Calculated properties

DFT-r2SCAN gives Ho4PtSi3 (space group Pmm2) (remark: 4f moments left out) a magnetic moment of 0.00 μB per atom. r²SCAN+rVV10 predicts that Cd3In2S6 (space group Cm) has a magnetic moment of 0.00 μB per atom.